Simulation summary

compound & space group & functional & remark & result \\
\hline
Cu2Al2TeSeS2 & #1 & HISS & - & conventional cell volume 170.6 Å³; number of formula units Z 1 \\
bismuth selenoiodide & #62 & r2SCAN+rVV10 & - & conventional cell volume 396.2 Å³; number of formula units Z 4; volume per atom 33.02 Å³ \\
Au5Si & #189 & hybrid DFT (HSE06) & - & unit-cell volume (Z = 1) 102.8 Å³ \\
Ca3OBr6 & #147 & r2SCAN+rVV10 & - & cell volume (20 atoms) 597.8 Å³ \\
Gd2Co17C3 & #166 & PBE+U & - & unit cell volume (hexagonal axes) 776.2 Å³; number of atoms in the cell 66 \\
TlFe5Te8 & P2 & r2SCAN+rVV10 & - & unit cell volume (14 atoms) 437.2 Å³; volume per atom 31.23 Å³ \\
Cu2Ta3NbO11 & #9 & r2SCAN+U & - & volume of the conventional unit cell 837.1 Å³; number of formula units Z 4; volume per atom 12.31 Å³ \\
KSc(CO3)2 & R-3 & DFT (r2SCAN) & - & unit cell volume (hexagonal axes, Z = 3) 383.4 Å³; volume per atom 12.78 Å³ \\
Cd3HgS2Te2 & Pmm2 & DFT (r2SCAN) & - & unit cell volume 241.2 Å³; number of formula units Z 1; volume per atom 30.15 Å³ \\
InGa3Al2P6 & P3m1 & TPSS & - & unit-cell volume (12 atoms) 258.3 Å³ \\
RuCo2IrRh2Al6 & #25 & PET-OMat-S (machine-learned potential) & - & volume of the conventional unit cell 155.3 Å³; number of atoms in the cell 12; volume per atom 12.94 Å³ \\
LaAgZn2 & #225 & PET-OMat-S (machine-learned potential) & - & unit cell volume (16 atoms) 338.8 Å³; volume per atom 21.17 Å³ \\
Zn2SnGeN4 & #7 & DFT-PBE & - & unit cell volume (16 atoms) 205.3 Å³ \\
Y2FeC2 & C2/m & DFT-PBEsol & - & cell volume V 301.7 Å³; number of atoms in the cell 20 \\
MgHgGe2As4 & #5 & PET-OMat-S (machine-learned potential) & - & cell volume V 416.7 Å³; number of atoms in the cell 16; volume per atom 26.04 Å³ \\
FeCoPt3Ni4 & #8 & HSE12 & - & volume of the conventional unit cell (Z = 2) 239.7 Å³; volume per atom 13.31 Å³ \\
strontium gallate & #62 & DFT (r2SCAN) & - & unit cell volume 307.7 Å³; number of formula units Z 4; volume per atom 10.99 Å³ \\
Fe2NbGe2 & Pbcm & DFT-PBE & - & unit cell volume 278.2 Å³; number of atoms in the cell 20 \\
TiTa3Co7Cu & #156 & DFT-PBEsol & - & unit cell volume (12 atoms) 146.5 Å³ \\
chalcopyrite copper indium sulfide & - & BEEF-vdW & - & cell volume V (Z = 4) 356.9 Å³ \\
manganese(II) oxide & #14 & r2SCAN+U & - & conventional cell volume 111.4 Å³; number of atoms in the cell 8 \\
Ru5TiSi4 & #123 & DFT-PBEsol & - & unit cell volume 126.8 Å³; number of formula units Z 1 \\
Ca2ZnWN4 & #31 & DFT (r2SCAN) & - & volume of the unit cell 241.8 Å³; number of formula units Z 2 \\
silver iodate & #29 & AM05 & - & unit cell volume (40 atoms) 624.8 Å³ \\
InAlPSb & #160 & revPBE+D3(BJ) & - & conventional cell volume (hexagonal axes) 253.6 Å³; number of formula units Z 3 \\
Mg3CoV4P16O48 & #3 & r2SCAN+U & - & cell volume 871.2 Å³; number of formula units Z 1; volume per atom 12.10 Å³ \\
Y4Bi2AsSe & #10 & r2SCAN+rVV10 & - & volume of the conventional unit cell 219.6 Å³; number of atoms in the cell 8 \\
Cu2GeSeTe2 & #44 & PET-OMat-S (machine-learned potential) & - & unit cell volume (Z = 2) 308.6 Å³ \\
xenon & #194 & PET-MAD-S 1.6+D3(BJ) (machine-learned potential) & - & volume of the conventional unit cell (2 atoms) 116.7 Å³; volume per atom 58.35 Å³ \\
yttrium oxide & #114 & DFT-PBEsol & - & conventional cell volume (20 atoms) 350.9 Å³ \\
MnAlPb & #107 & HISS & doubtful: it relaxed to a cell whose proportions differ from the given one's by over 8% & unit cell volume (Z = 2) 129.4 Å³ \\
La4CeTh3N8 & R-3m & DFT (r2SCAN) & - & conventional cell volume (hexagonal axes, Z = 3) 855.8 Å³ \\